Calculated properties

Q: What does r2SCAN+rVV10 with HSE06 band edges give for P-3m1 SrZn2P2(0001) on Fm-3m Mg2Si(111)?
A: The valence band offset Ev(film) − Ev(substrate) is -0.30 eV and the conduction band offset Ec(film) − Ec(substrate) is 0.61 eV.

Task: estimate the r2SCAN+rVV10 result for a (130) slab of orthorhombic Ba2BiAlS5 [Cmc21, No. 36] (outermost layer S, subsurface 2 S and S).
Answer: specific surface energy 0.69 J/m^2

Q: What does HSE06 with spin–orbit coupling give for p-type carriers in monoclinic GaTaO4 [C2/m, No. 12]?
A: The thermoelectric power at 600 K and a carrier density of 1e+18 cm⁻³ is 806 μV/K, the thermoelectric power at 600 K and a carrier density of 1e+19 cm⁻³ is 608 μV/K, the thermoelectric power at 600 K and a carrier density of 1e+20 cm⁻³ is 410 μV/K and the thermoelectric power at 600 K and a carrier density of 1e+21 cm⁻³ is 213 μV/K.

Q: What does r2SCAN+U+rVV10 give for monoclinic MnPaI6 [C2/m, No. 12]?
A: The effective electron mass at 15° to the a* axis is 4.4 m0, the electron effective mass me* at 15° from c is 5.1 m0 and the me*[010] is 38 m0.

Q: What does r2SCAN with HSE06 band edges give for TaSi2 deposited on Si(100), with segregated Sb (remark: this method failed its lab check)?
A: The n-type Schottky barrier is 0.39 eV and the p-type Schottky barrier is 0.73 eV.

Task: estimate the r2SCAN with HSE06 band edges result for a vacancy on the antimony sublattice (V_Sb) in cubic Pa3Rh3Sb4 [I-43d, No. 220].
Answer: (1+/2+) defect level above the top of the valence band 0.38 eV and (1+/2+) defect level below the bottom of the conduction band 0.53 eV

Task: estimate the r2SCAN+rVV10 result for C11H13CuN5O4 [P-1].
Answer: pressure coefficient of the band gap dE_g/dP -10.7 meV/GPa, computed derivative of the band gap with respect to ln V 0.20 eV, computed hydrostatic deformation potential of the lowest direct gap (dE/d ln V) 0.14 eV and hydrostatic bulk modulus 18.2 GPa

Q: What does r²SCAN give for hexagonal LaYAl [P-6m2, No. 187]?
A: The principal EFG component Vzz at the La site is 10.2 ×10²¹ V/m², the electric field gradient asymmetry η at the lanthanum nucleus is 0.00, the absolute value of eQV_zz/h at the lanthanum nucleus is 50.9 MHz and the maximum lanthanum nuclear quadrupole resonance (NQR) frequency is 10.9 MHz.

Q: What does r2SCAN+rVV10 give for Fm-3m Ag(111) on P-3m1 CaO2H2(0001) (remark: this method failed a lab check: work of separation)?
A: The work per unit area to separate the interface into two free surfaces is 0.402 J/m^2.

Q: What does r2SCAN+rVV10 give for C14H14N4O3 [P-1]?
A: The mean Bader effective charge QB of C is 0.14 e, the mean Bader effective charge QB of H is 0.09 e, the mean Bader effective charge QB of O is -0.72 e and the mean Bader effective charge QB of N is -0.27 e.

Task: estimate the r²SCAN result for trigonal Au3Sn2 [P-3m1, No. 164].
Answer: resistivity–mean free path product along the worst axis 12.4 ×10⁻¹⁶ Ω m²

Q: What does r²SCAN give for monoclinic VNiIr [Cm, No. 8] (remark: metallic, and in good metals electrons carry most of the heat)?
A: The bulk-to-shear modulus ratio is 2.37, the longitudinal sound velocity is 5.67 km/s, the transverse elastic wave velocity vt is 2.95 km/s, the average acoustic velocity is 3.30 km/s, the Debye temperature θD is 422 K and the minimum lattice thermal conductivity κ_min is 1.2 W/(m K).

Task: estimate the HSE06 with spin–orbit coupling result for triclinic ordered Ge0.4375Si0.5625 [P1, No. 1].
Answer: Seebeck coefficient S (undoped, DOS scattering, 600 K) 346 μV/K and Seebeck coefficient S (undoped, DOS scattering, 900 K) 205 μV/K

Task: estimate the r²SCAN result for orthorhombic YNi2Sn [Pmma, No. 51].
Answer: imaginary part of the interband dielectric function at 3 eV 11 and imaginary part of the interband dielectric function at 5 eV 7.4

Q: What does r2SCAN+DMFT at 600 K, paramagnetic give for cubic Ta3Mn2GaN [Fd-3m, No. 227] (double counting: following, bands: r2scan, kelvin: 600)?
A: The DMFT spectral gap in the paramagnetic state is 0.0 eV, the ratio of the DMFT effective mass to the band mass is 1.48, the DMFT electronic specific heat coefficient per formula unit is 21.2 mJ/(mol K²), the largest screened local moment along one axis from paramagnetic DMFT is 0.62 μB and the largest DMFT instantaneous local moment m_inst along the spin quantisation axis is 2.12 μB.

Task: estimate the r²SCAN result for V4PdPt5 [P4/mmm].
Answer: logarithmic derivative of the magnetic moment with respect to volume 5.03 and hydrostatic bulk modulus 218 GPa